r2SCAN+rVV10 gives LiTlAl2Br8 (space group P-3) a ΔH<sub>f</sub> of -1.32 eV per atom.
r²SCAN predicts that Mg3Ag6Ga (space group P21/m) has a N(E<sub>F</sub>) of 0.26 per eV per atom.